DFT results

Crystal; Space group; Case; Functional; Remark; Result; expt.
In2Ga2AlN5; Imm2; -; r²SCAN; -; "density 6.092 g/cm³; mean distance to the nearest neighbour 1.961 Å; lattice constant a 3.285 Å; lattice constant b 16.74 Å; lattice constant c 4.621 Å; mean distance from the N site to its 4 nearest neighbours 2.027 Å"; -
ordered Hg0.25Cd0.75Te; P-43m, cubic; -; r2SCAN+rVV10; -; "density 6.28 g/cm³; energy above competing phases 4 meV/atom; cohesive energy 2.27 eV/atom"; -
Ca2Sb; I4/mmm; -; r²SCAN; -; "density 3.54 g/cm³; energy above competing phases -3 meV/atom; cohesive energy 3.30 eV/atom"; Ca2Sb (I4mm): density 3.65 g/cm³ (single crystal)
Tb3Se4; I-43d, cubic; -; r²SCAN; -; density 8.02 g/cm³; -
Ba4PdGa3; Pmm2, orthorhombic; -; r²SCAN; -; density 5.28 g/cm³; -
SrSb2Te4; P21/m, monoclinic; non-spin-polarized; r²SCAN; -; "density 5.37 g/cm³; cohesive energy 2.90 eV/atom"; -
MgHf2O5; Cmcm; -; r²SCAN; -; "density 7.23 g/cm³; energy above competing phases 42 meV/atom; cohesive energy 7.13 eV/atom"; -
Hf4CoSe8; C2/m, monoclinic; -; r²SCAN; -; "density 7.858 g/cm³; mean distance to the nearest neighbour 2.630 Å; lattice constant a 12.26 Å; lattice constant b 7.479 Å; lattice constant c 8.903 Å; β of the conventional cell 133.4 °"; -
Ni3Pt4; I4/mmm, tetragonal; -; r²SCAN; -; "density 16.93 g/cm³; energy above competing phases 39 meV/atom; cohesive energy 5.33 eV/atom; states at Fermi level 0.73 per eV per atom"; -
CuMoO3; C2/c; -; r2SCAN+rVV10; -; "density 5.95 g/cm³; energy above competing phases 53 meV/atom; cohesive energy 5.36 eV/atom"; -
Zr6GaSi; P-6m2, hexagonal; -; r²SCAN; -; "density 6.609 g/cm³; mean distance to the nearest neighbour 2.976 Å; lattice constant a 6.116 Å; lattice constant c 5.005 Å; mean distance from the Zr site to its 12 nearest neighbours 3.066 Å"; -
La2Mg16Al; R3m, rhombohedral; -; r²SCAN; -; "density 2.50 g/cm³; energy above competing phases 19 meV/atom; cohesive energy 2.14 eV/atom; states at Fermi level 0.29 per eV per atom"; -
α-B2O3; P3121; -; r²SCAN; -; "density 2.52 g/cm³; energy above competing phases -1284 meV/atom; cohesive energy 6.72 eV/atom"; density 2.56 g/cm³ (B2O3-I (hexagonal)), cohesive energy 6.4718 eV per atom (hexagonal, 0 K)
ordered Cs0.75Li0.25F; R-3c, rhombohedral; -; r2SCAN+rVV10; -; "density 4.44 g/cm³; energy above competing phases 33 meV/atom; cohesive energy 3.90 eV/atom"; -
rock-salt TaC; Fm-3m, cubic; -; PBEsol; -; "density 14.65 g/cm³; energy above competing phases -21 meV/atom; states at Fermi level 0.31 per eV per atom"; density 14.4 g/cm³ (X-ray)
Nb4S6TeSe; Pm; -; r2SCAN+D3(BJ); -; "density 5.165 g/cm³; mean distance to the nearest neighbour 2.500 Å; lattice constant a 5.860 Å; lattice constant b 3.375 Å; lattice constant c 12.68 Å; β of the conventional cell 98.88 °"; -
La6FeCoIn2; I4mm, tetragonal; -; r²SCAN; -; density 6.63 g/cm³; -
Ag9Al5Cd; R3, rhombohedral; -; r²SCAN; -; "density 7.321 g/cm³; mean distance to the nearest neighbour 2.639 Å; lattice constant a 7.679 Å; lattice constant c 16.23 Å; mean distance from the Cd site to its 11 nearest neighbours 2.892 Å"; -
amorphous Hf0.81La0.19O1.91; -; -; r2SCAN+rVV10; a learned potential made the glass; "density 8.734 g/cm³; Young's modulus 132.991 GPa; mean coordination of the cations 6.466; mean bond length 2.186 Å; formation energy -3.755 eV/atom"; -
ClF5; Cmc21; -; r2SCAN+D3(BJ); -; "density 2.592 g/cm³; mean distance to the nearest neighbour 1.661 Å; lattice constant a 6.152 Å; lattice constant b 7.113 Å; lattice constant c 7.640 Å; mean distance from the Cl site to its 5 nearest neighbours 1.672 Å"; -
amorphous Te0.64Ge0.36; -; -; r2SCAN+rVV10; a learned potential made the glass; "density 5.404 g/cm³; Young's modulus 23.543 GPa; mean coordination 2.760; mean bond length 2.681 Å; formation energy 0.058 eV/atom"; -
Fe0.69Co0.15Ta0.1Zr0.06 glass; -; -; r²SCAN; a learned potential made the glass; density 9.05 g/cm³; -
Ti3Ni5B2; P4/mbm, tetragonal; -; r²SCAN; -; "density 6.91 g/cm³; energy above competing phases 196 meV/atom; cohesive energy 5.43 eV/atom; states at Fermi level 0.86 per eV per atom"; -
amorphous Al0.45Sr0.33Hf0.22O1.45; -; -; r2SCAN+rVV10; a learned potential made the glass; "density 5.008 g/cm³; Young's modulus 95.280 GPa; mean coordination of the cations 5.432; mean bond length 2.199 Å; formation energy -3.385 eV/atom"; -
H-phase Ti2AlC; -; -; r²SCAN; -; "density 4.04 g/cm³; energy above competing phases -13 meV/atom; cohesive energy 5.94 eV/atom; states at Fermi level 0.31 per eV per atom"; density 4 g/cm³ (polycrystal, 298 K)
GePS; Pnma; -; r²SCAN; -; "density 2.73 g/cm³; energy above competing phases 69 meV/atom; cohesive energy 3.57 eV/atom"; -
Pr2NiZn; P21/m, monoclinic; -; r²SCAN; -; "density 6.94 g/cm³; energy above competing phases 17 meV/atom; states at Fermi level 0.78 per eV per atom"; -
ZnGa2SnN4; I-4, tetragonal; -; r²SCAN; -; "density 6.37 g/cm³; energy above competing phases 14 meV/atom; cohesive energy 4.05 eV/atom"; -
amorphous La0.64Al0.27Zr0.09O1.54; -; -; r2SCAN+rVV10; a learned potential made the glass; "density 5.527 g/cm³; Young's modulus 89.623 GPa; mean coordination of the cations 5.944; mean bond length 2.312 Å; formation energy -3.595 eV/atom"; -
Ti2AsTe2; R-3m; -; r2SCAN+rVV10; -; "density 6.14 g/cm³; energy above competing phases -4 meV/atom; cohesive energy 4.52 eV/atom; states at Fermi level 0.45 per eV per atom"; -
amorphous Al0.52Si0.34Mg0.14O1.6; -; -; r2SCAN+rVV10; a learned potential made the glass; "density 2.831 g/cm³; Young's modulus 111.033 GPa; mean coordination of the cations 4.396; mean bond length 1.787 Å; formation energy -3.091 eV/atom"; -
BiIn3Te2; I4/mmm; -; r2SCAN+rVV10; -; "density 7.51 g/cm³; energy above competing phases 30 meV/atom; cohesive energy 2.86 eV/atom; states at Fermi level 0.33 per eV per atom"; -